Li₂CdSiO₄ (No. 31)
functional: LDA
volume of the conventional unit cell: 167.2 Å³
number of atoms in the cell: 16

In2GeS (I-42d)
functional: HSE06+D3
volume of the conventional unit cell: 427.7 Å³
number of formula units Z: 4

TeAsBr (P3m1)
functional: BEEF-vdW
volume of the conventional unit cell: 95.18 Å³
number of atoms in the cell: 3
volume per atom: 31.73 Å³

Al₅N₃As₂ (No. 8)
functional: HSE06
volume of the conventional unit cell: 286.3 Å³
number of formula units Z: 2

LiGdCl₄ (No. 88)
functional: r²SCAN+rVV10
volume of the conventional unit cell (Z = 4): 541.9 Å³

CsAlBrF₂ (No. 44)
functional: PBE
volume of the conventional unit cell (20 atoms): 626.1 Å³

In₃PAsSb (No. 44)
functional: PBEsol
volume of the conventional unit cell: 350.8 Å³
number of atoms in the cell: 12

Ti3V2Mo3 (Immm)
functional: r2SCAN
volume of the conventional unit cell: 244.8 Å³
number of formula units Z: 2

W₂GaC (No. 160)
functional: r2SCAN
volume of the conventional unit cell (hexagonal axes, 12 atoms): 157.0 Å³

In₃GaTeSe₃ (No. 8)
functional: PBE+D3(BJ)
volume of the conventional unit cell: 471.4 Å³
number of formula units Z: 2

Na₃Co₂MnO₆ (No. 12)
functional: r²SCAN+U
volume of the conventional unit cell: 234.7 Å³
number of atoms in the cell: 24

SrZrO3 (Pnma)
functional: MACE-MPA-0+D3(BJ) (machine-learned potential)
volume of the conventional unit cell (Z = 4): 282.1 Å³

Cs₂GeBr₂Cl₂ (No. 139)
functional: r2SCAN
volume of the conventional unit cell: 522.6 Å³
number of formula units Z: 2
volume per atom: 37.33 Å³

SrTa₂Si₄O₁₄ (No. 8)
functional: r2SCAN
volume of the conventional unit cell: 1198 Å³
number of formula units Z: 4
volume per atom: 14.26 Å³

HfSeH₂ (No. 160)
functional: r2SCAN
volume of the conventional unit cell (hexagonal axes, 12 atoms): 143.6 Å³

ordered InTe₀.₅Se₀.₅ (No. 46)
functional: r2SCAN
volume of the conventional unit cell (16 atoms): 495.0 Å³

Te (No. 152)
functional: PBEsol
volume of the conventional unit cell (3 atoms): 96.09 Å³

CrFePd₆ (No. 123)
functional: MACE-MPA-0 (machine-learned potential)
volume of the conventional unit cell (8 atoms): 119.9 Å³

NaCl-type ScS
functional: r2SCAN
volume of the conventional unit cell: 141.3 Å³
number of atoms in the cell: 8

Na₂In₃SnPb₂ (No. 47)
functional: PBE
volume of the conventional unit cell: 222.6 Å³
number of formula units Z: 1

ZrHfSnS₆ (No. 156)
functional: rev-vdW-DF2
volume of the conventional unit cell: 202.3 Å³
number of formula units Z: 1

Rb₃CmSb₂O₆ (No. 164)
functional: r2SCAN
volume of the conventional unit cell: 250.6 Å³
number of atoms in the cell: 12

PbZnSeTe (No. 160)
functional: PBE
volume of the conventional unit cell (hexagonal axes, 12 atoms): 416.8 Å³

TiCo₂Pd (No. 99)
functional: PBE
volume of the conventional unit cell (4 atoms): 53.20 Å³
volume per atom: 13.30 Å³